Computed values

Formula & Space group & System & observed & Method & Remark & Result \\
\hline
Pt(111) on ZrSi(210) (FeB structure) & - & - & - & r²SCAN+rVV10 & this method failed its lab check & work of interfacial separation per unit area 4.68 J/m^2; metal–substrate work of adhesion W$_{a}$ (not exceeding 2σ_metal) 4.20 J/m^2; contact angle (CA) 0 degrees \\
Ti6Al7 & R-3m & - & - & r2SCAN & - & total magnetic moment per atom 0.00 μB/atom \\
Co3 In2 Rh1 Ti2 & P4$_{2}$/mcm & - & - & r2SCAN & - & calculated energy gap 0.00 eV \\
Ru2P & Pnma & no spin & Ru2P (Pnma): density 9.855 g/cm³ (x-ray) & r2SCAN & - & ρ$_{calc}$ 9.82 g/cc; cohesive energy of the solid 5.77 eV/atom; electronic DOS g(E$_{F}$) 0.674 per eV per atom \\
Ge1 Hf1 O8 Si2 & Cmmm & - & - & PET-OMAD-S (machine-learned potential) & - & lowest q = 0 optical phonon frequency ν$_{opt}$ (minus sign if imaginary) 72.67 cm-1; isotropic average of the lattice thermal conductivity tensor at 300 K 11.97 W/(m·K); directionally averaged lattice thermal conductivity at 300 K without isotope scattering 12.12 W/(m·K) \\
filled skutterudite CeOs$_{4}$Sb$_{12}$ & - & - & - & r2SCAN & - & V$_{zz}$(Ce) 0.00 ×10²¹ V/m²; V$_{zz}$(Sb) -21.9 ×10²¹ V/m²; antimony electric field gradient (EFG) asymmetry parameter 0.43; magnitude of the Sb quadrupole coupling constant 288 MHz; highest NQR transition frequency for Sb 83.5 MHz \\
Mg5 Te6 Zn1 & P$\bar{3}$1m & +1% uniaxial strain along [0001] & - & r²SCAN+rVV10 & - & average volume per atom 25.7 Å^3/atom \\
B2 Mo1 Ni1 O6 & R$\bar{3}$ & temperature: 300 & - & Boltzmann equation in r²SCAN+U & - & mean phonon Γ/ω at 300 K (r2SCAN+U BTE) 0.91 %; off-diagonal share of the phonon thermal conductivity at 300 K in an r2SCAN+U BTE calculation 1.32 % \\
TlSbTe$_{2}$ (thallium antimony telluride) & P2$_{1}$/c & temperature: 300 & TlSbTe2 (α-NaFeO2 type, R-3m): thermal conductivity 0.6 W/(m K) (lattice part) & Boltzmann equation in PET-MAD, on a structure that the potential relaxed and DFT didn't & - & direction-averaged lattice thermal conductivity at 300 K from the phonon BTE with a machine-learning interatomic potential 0.29 W/(m·K); MLIP-BTE average κ$_{lat}$ at 300 K with no isotope scattering 0.29 W/(m·K); MLIP-BTE average phonon linewidth normalized by frequency at 300 K 7.38 %; wave-like tunneling fraction of κ$_{L}$ at 300 K from the Boltzmann transport equation with a machine learning potential 42.25 %; 4-phonon scattering normalised by total scattering for heat-transporting modes at 300 K (phonon Boltzmann equation, MLFF) 17.6 %; phonon MFP at 50% of cumulative κ$_{L}$ at 300 K from the Boltzmann transport equation with an MLIP 3.6 nm \\
F2 Li1 Mn3 S4 & P$\bar{3}$m1 & - & - & r²SCAN+rVV10 & - & spectral width of the hyperbolic regime 0.08 eV; ⟨ε$_{2}$^inter⟩ (800–2500 nm) 5.5 \\
GaTeCl & Pnnm & electrons & - & HSE06+SOC & - & 900 K Seebeck coefficient when doped to 1e+18 carriers per cubic centimeter -709 μV/K; 900 K Seebeck coefficient when doped to 1e+19 carriers per cubic centimeter -511 μV/K; 900 K Seebeck coefficient when doped to 1e+20 carriers per cubic centimeter -314 μV/K; 900 K Seebeck coefficient when doped to 1e+21 carriers per cubic centimeter -135 μV/K \\
Al4 Dy1 Fe1 & P2$_{1}$/m & - & - & r2SCAN & - & ρ$_{calc}$ 5.22 g/cc; decomposition energy (negative if stable) 96 meV per atom; electronic DOS g(E$_{F}$) 0.32 per eV per atom \\
ordered ZnIn$_{0.5}$Ga$_{0.5}$PO & Pm & 1 + 1 superlattice & - & PBEsol & - & calculated energy gap 0.00 eV \\
Cu2MgO4 & Fd-3m & - & - & r2SCAN & - & oxygen electric field gradient (EFG) asymmetry parameter 0.00; magnitude of the O quadrupole coupling constant 1.03 MHz; highest NQR transition frequency for O 0.309 MHz \\
Ca3Ge2P4 & P21/c & S on P's site, site 4e at 0.0 0.56 0.75 & - & DD-RSH-CAM & further charges may be stable & (+/-) defect level above the top of the valence band 1.39 eV; (+/-) defect level below the bottom of the conduction band 0.08 eV \\
C$_{26}$H$_{28}$O$_{2}$S$_{4}$ & P$\bar{1}$ & - & - & r²SCAN+rVV10 & - & second-order elastic constant C$_{11}$ 22.7 GPa; second-order elastic constant C$_{12}$ 10.6 GPa; second-order elastic constant C$_{13}$ 13.5 GPa; second-order elastic constant C$_{22}$ 25.9 GPa; second-order elastic constant C$_{23}$ 8.3 GPa; second-order elastic constant C$_{33}$ 19.6 GPa \\